At the r2SCAN+rVV10 level, InSb$_{4}$Te$_{7}$ in P$\bar{3}$m1 shows a total DOS at the Fermi energy calculated with SOC of 0.27 per eV per atom.

According to r2SCAN meta-GGA, La$_{2}$PdAg$_{3}$Sn$_{4}$ in P$\bar{4}$m2 has a total DOS at the Fermi energy calculated with SOC of 0.43 per eV per atom.

According to r2SCAN meta-GGA, TaMnNiPt in Pmmm has a total DOS at the Fermi energy calculated with SOC of 0.30 per eV per atom and a SOC-corrected cohesive energy of 5.55 eV/atom.

According to r2SCAN meta-GGA, Rh5AuZn6 in Immm has a total DOS at the Fermi energy calculated with SOC of 0.37 per eV per atom.

According to r2SCAN meta-GGA, Ti6BeSb2 in P-62m has a total DOS at the Fermi energy calculated with SOC of 0.59 per eV per atom.

At the r2SCAN meta-GGA level, Mg4Au3Zn in P4/mmm shows a total DOS at the Fermi energy calculated with SOC of 0.29 per eV per atom.

At the r2SCAN meta-GGA level, Zr$_{2}$Co$_{2}$Sn in Cmmm shows a total DOS at the Fermi energy calculated with SOC of 0.65 per eV per atom.

At the r2SCAN+rVV10 level, Sb$_{3}$Te$_{2}$Se$_{2}$ in C2/m shows a total DOS at the Fermi energy calculated with SOC of 0.37 per eV per atom.

At the r2SCAN meta-GGA level, Ti$_{4}$Ta$_{2}$Si$_{3}$C$_{3}$ in C2/c shows a total DOS at the Fermi energy calculated with SOC of 0.35 per eV per atom and a SOC-corrected cohesive energy of 6.66 eV/atom.

At the r2SCAN meta-GGA level, TaNbFe in Ima2 shows a total DOS at the Fermi energy calculated with SOC of 0.79 per eV per atom and a SOC-corrected cohesive energy of 6.14 eV/atom.

According to r2SCAN meta-GGA, BaPdAuSn$_{2}$ in P4/nmm has a total DOS at the Fermi energy calculated with SOC of 0.49 per eV per atom.

According to r2SCAN meta-GGA, HfCoGa$_{5}$ in P4/mmm has a total DOS at the Fermi energy calculated with SOC of 0.33 per eV per atom.